compound  symmetry  system  theory  result
indium disilicate  C2/m, no. 12  uniaxially strained by -2% along [001]  GGA-PBEsol  lowest optical phonon at the zone centre (negative if imaginary) 104.7 cm⁻¹
zirconium titanium nickel silicide (ZrTi2Ni3Si3)  P3m1, no. 156  (0001) biaxial strain, ε∥ = +3%, ε⊥ = 0  GGA-PBEsol  lowest optical phonon at the zone centre (negative if imaginary) 111.9 cm⁻¹
PbZnSSe  P3m1, no. 156  -  r2SCAN meta-GGA  lowest optical phonon at the zone centre (negative if imaginary) 45.30 cm⁻¹; mean lattice thermal conductivity at 300 K 3.481 W/(m K); lattice thermal conductivity across the c axis at 300 K 3.956 W/(m K); lattice thermal conductivity along the c axis at 300 K 2.531 W/(m K); mean lattice thermal conductivity at 300 K with a single isotope of each element 3.525 W/(m K)
TaS2H  R3m, no. 160  -  optB88-vdW  lowest optical phonon at the zone centre (negative if imaginary) 251.7 cm⁻¹
SrMgAu2 intermetallic  P4/mmm, no. 123  -  PET-OMat-S (machine-learned potential)  lowest optical phonon at the zone centre (negative if imaginary) 49.16 cm⁻¹
scandium aluminum nitride (Sc2AlN3)  I4/mmm, no. 139  external pressure of 1.5 GPa  HSE06 hybrid DFT  lowest optical phonon at the zone centre (negative if imaginary) 83.27 cm⁻¹
CsScSTe  R3m, no. 160  -  GGA-PBEsol  lowest optical phonon at the zone centre (negative if imaginary) 58.17 cm⁻¹
barium lutetium oxide (Ba3Lu4O9)  R3, no. 146  +0.75% shear, axes [1-100] and [0001]  r2SCAN meta-GGA  lowest optical phonon at the zone centre (negative if imaginary) 33.89 cm⁻¹; mean electronic relative permittivity 4.011; long-wavelength refractive index (mean over directions) 2.003
iron digermanide  I4/mcm, no. 140  external pressure of 3 GPa  MACE-MPA-0 (machine-learned potential)  lowest optical phonon at the zone centre (negative if imaginary) 122.1 cm⁻¹
kotulskite (palladium monotelluride)  -  -  PET-OMat-S (machine-learned potential)  lowest optical phonon at the zone centre (negative if imaginary) 68.46 cm⁻¹
Ca3SeC3  P-6m2, no. 187  -  GGA-PBEsol  lowest optical phonon at the zone centre (negative if imaginary) 77.48 cm⁻¹
NaAl2S3I  Cm  -  GGA-PBEsol  lowest optical phonon at the zone centre (negative if imaginary) 35.78 cm⁻¹; mean electronic relative permittivity 4.071; long-wavelength refractive index (mean over directions) 2.018
MgCdS2  P3m1  -2% uniaxial strain along [1-100]  GGA-PBEsol  lowest optical phonon at the zone centre (negative if imaginary) 58.37 cm⁻¹
Ta10MoW intermetallic  C2/m, no. 12  (001) biaxial strain, ε∥ = +1.5%, ε⊥ = 0  GGA-PBEsol  lowest optical phonon at the zone centre (negative if imaginary) 64.29 cm⁻¹
TiAg3 intermetallic  P63/mmc, no. 194  (0001) biaxial strain, ε∥ = +2%, ε⊥ = 0  GGA-PBEsol  lowest optical phonon at the zone centre (negative if imaginary) 59.33 cm⁻¹
Ba5Sb2OSe  P4/mmm  -  AM05  lowest optical phonon at the zone centre (negative if imaginary) -82.74 cm⁻¹
lanthanum copper mercury silicide (LaCu2HgSi)  I4mm, no. 107  -  PET-OMat-S (machine-learned potential)  lowest optical phonon at the zone centre (negative if imaginary) 39.50 cm⁻¹
indium aluminum gallium selenide (In2AlGaSe6)  P1, no. 1  external pressure of 6 GPa  GGA-PBEsol  lowest optical phonon at the zone centre (negative if imaginary) 44.29 cm⁻¹
MoCu2 intermetallic  I4/mmm, no. 139  -  r2SCAN meta-GGA  lowest optical phonon at the zone centre (negative if imaginary) 153.9 cm⁻¹
Cu2GaAlS2Se2  C2, no. 5  -  GGA-PBEsol  lowest optical phonon at the zone centre (negative if imaginary) 64.50 cm⁻¹
vanadium niobium tantalum carbide (VNb2TaC4)  Pmm2, no. 25  -  PET-OMat-S (machine-learned potential)  lowest optical phonon at the zone centre (negative if imaginary) 91.78 cm⁻¹
PdAgNiSn2 intermetallic  P3m1, no. 156  -  HSE06 hybrid DFT  lowest optical phonon at the zone centre (negative if imaginary) 88.66 cm⁻¹
Sc2SeS  R-3m, no. 166  -  DFT-LDA  lowest optical phonon at the zone centre (negative if imaginary) 181.5 cm⁻¹
MgCdSi2As4  I-4, no. 82  -  PET-MAD-S 1.6+D3(BJ) (machine-learned potential)  lowest optical phonon at the zone centre (negative if imaginary) 68.08 cm⁻¹; mean lattice thermal conductivity at 300 K 11.10 W/(m K); lattice thermal conductivity across the c axis at 300 K 11.45 W/(m K); lattice thermal conductivity along the c axis at 300 K 10.39 W/(m K); mean lattice thermal conductivity at 300 K with a single isotope of each element 11.32 W/(m K)
In3AlSb2As2  C2, no. 5  external pressure of 1 GPa  GGA-PBEsol  lowest optical phonon at the zone centre (negative if imaginary) 43.42 cm⁻¹
Cd3HgSTe3  Pm, no. 6  external pressure of 1.5 GPa  r2SCAN meta-GGA  lowest optical phonon at the zone centre (negative if imaginary) 15.60 cm⁻¹
B3AlAsSb3  R3m, no. 160  in the B3AlPSb3 lattice  GGA-PBEsol  lowest optical phonon at the zone centre (negative if imaginary) 40.53 cm⁻¹
GeSiCSn  P3m1, no. 156  -  r2SCAN meta-GGA  lowest optical phonon at the zone centre (negative if imaginary) 83.67 cm⁻¹
1T-SnSe2  P-3m1  +3% shear strain between [11-20] and [1-100]  optB88-vdW  lowest optical phonon at the zone centre (negative if imaginary) 115.9 cm⁻¹
Ga8Se5S3  P3m1, no. 156  -  MACE-MPA-0+D3(BJ) (machine-learned potential)  lowest optical phonon at the zone centre (negative if imaginary) 14.53 cm⁻¹
calcium mercury oxide (Ca2HgO3)  R-3m, no. 166  -  GGA-PBEsol  lowest optical phonon at the zone centre (negative if imaginary) 97.02 cm⁻¹
indium aluminum phosphide (InAl4P5)  I-4m2, no. 119  -  r2SCAN meta-GGA  lowest optical phonon at the zone centre (negative if imaginary) 73.91 cm⁻¹; mean electronic relative permittivity 7.710; long-wavelength refractive index (mean over directions) 2.777